r2SCAN+U+rVV10 predicts that C2H14CuF8N2O4V2 in P-1 has an energy above hull of 83 meV/atom and a density of 2.58 g/cm³.
r2SCAN+rVV10 gives BaCu2SnSe4 in Ama2 an energy above hull of 4 meV/atom, a cohesive energy of 3.97 eV/atom, a density of 5.56 g/cm³ and a formation energy with spin-orbit coupling of -0.868 eV/atom. Experimentally, it has a density of 5.555 g/cm³ (orthorhombic, X-ray density).
r2SCAN+rVV10 gives NaTlIn2Br4 in P2/m an energy above hull of 67 meV/atom, a cohesive energy of 2.83 eV/atom, a density of 4.85 g/cm³ and a formation energy with spin-orbit coupling of -0.967 eV/atom.
r2SCAN gives RbMgAlS3 in Cmcm an energy above hull of 45 meV/atom, a cohesive energy of 4.02 eV/atom and a density of 2.66 g/cm³.
r2SCAN predicts that Sr4BiO(PO4)3 in P21/m has an energy above hull of 7 meV/atom, a cohesive energy of 5.60 eV/atom, a density of 4.79 g/cm³ and a formation energy with spin-orbit coupling of -2.889 eV/atom.
r2SCAN predicts that Ba2(OH)2IBr in P3m1 has an energy above hull of 29 meV/atom, a cohesive energy of 4.24 eV/atom, a density of 4.25 g/cm³ and a formation energy with spin-orbit coupling of -2.111 eV/atom.
r2SCAN+rVV10 predicts that Ba3SnS5 in I4/mcm has an energy above hull of 22 meV/atom, a cohesive energy of 4.69 eV/atom, a density of 4.51 g/cm³ and a formation energy with spin-orbit coupling of -1.851 eV/atom.
r2SCAN gives ordered Cs0.25K0.25Na0.5Li3SiO4 in I4/m an energy above hull of 0.0 meV/atom, a cohesive energy of 4.92 eV/atom and a density of 2.89 g/cm³.
r2SCAN+U predicts that Cs2AcPu2O7 in I4/mmm has an energy above hull of 39 meV/atom and a density of 7.95 g/cm³.
r2SCAN+U predicts that Sr2InPuO6 in P2_1/c has an energy above hull of 2 meV/atom and a density of 7.19 g/cm³.
r2SCAN+U+rVV10 gives FeTeCl7 in P1 an energy above hull of 18 meV/atom, a density of 2.83 g/cm³ and a formation energy with spin-orbit coupling of -0.841 eV/atom.
r2SCAN predicts that Rb2UO2F4 in C2/m has an energy above hull of 0.0 meV/atom, a cohesive energy of 5.14 eV/atom, a density of 5.27 g/cm³ and a formation energy with spin-orbit coupling of -3.358 eV/atom.